DFT results

| Crystal | Symmetry | Case | Functional | Remark | Result |
|---|---|---|---|---|---|
| InTcI6 | C2/m | - | r2SCAN+rVV10 | - | electron density of states mass 2.3 m_e; effective density of conduction states at 300 K 8.9e+19 per cm³; distance to the next conduction band of its spin 0.00 eV; hole mass 2.8 m_e; hole density of states mass 4.9 m_e; effective density of valence states at 300 K 2.7e+20 per cm³ |
| BiPd8 | I4/mmm, No. 139 | - | r2SCAN | - | states at the Fermi level 1.02 per eV per atom |
| La2TeO6 | P212121 | holes | HSE06 with spin–orbit coupling | The holes are so heavy that they may hop rather than move in bands, which the calculation assumes | Seebeck coefficient at 300 K (doping 1e+18 per cm³) 761 μV/K; Seebeck coefficient at 300 K (doping 1e+19 per cm³) 563 μV/K; Seebeck coefficient at 300 K (doping 1e+20 per cm³) 364 μV/K; Seebeck coefficient at 300 K (doping 1e+21 per cm³) 162 μV/K |
| Cu4EuCeSi4 | P4/mmm, No. 123 | - | r2SCAN | - | mean Bader charge (Ce) 1.50 e; mean Bader charge (Eu) 1.36 e; mean Bader charge (Cu) -0.28 e; mean Bader charge (Si) -0.43 e |
| BiGeTe3 | R-3, No. 148 | - | HSE06 | - | calculated least direct gap 0.61 eV; calculated band gap with spin-orbit coupling 0.06 eV |
| C10H8F3NO | P-1 | - | r2SCAN+rVV10 | - | electrons per atom (filled shells, N 2p) 3.3; band centre from the valence band top (filled shells, N 2p) -5.99 eV; electrons per atom (filled shells, F 2p) 5.1; band centre from the valence band top (filled shells, F 2p) -6.65 eV |
| Ca2Sr2Sb2O | I4/mmm, No. 139 | - | perturbation theory (r2SCAN) | - | electronic permittivity, as AMSET was given it 7.4 |
| K2CeP2O8 | I41/amd, No. 141 | - | r2SCAN | has imaginary modes; without LO-TO splitting | highest zone-center phonon frequency 1142 cm⁻¹ |
| HgCrCl2 | C2/m | - | r2SCAN+U+rVV10 | - | mean electron effective mass 11.00 electron masses |
| Zn2Yb | Imma, No. 74 | - | r2SCAN | - | interband ε2 (0.5 eV) 93; interband ε2 (0.75 eV) 69; interband ε2 (1 eV) 45; interband ε2 (1.25 eV) 31; interband ε2 (1.5 eV) 24; interband ε2 (2 eV) 18 |
| FeSi (iron monosilicide) | Pm-3m, No. 221 | - | r2SCAN | - | states at the Fermi level per eV per atom of its element (Fe 3d) 0.24; states at the Fermi level per eV per atom of its element (Si 3p) 0.010 |
| HgPt5P | P4/mmm, No. 123 | - | r2SCAN | - | mean Bader charge (Pt) -0.15 e; mean Bader charge (Hg) 0.37 e; mean Bader charge (P) 0.38 e |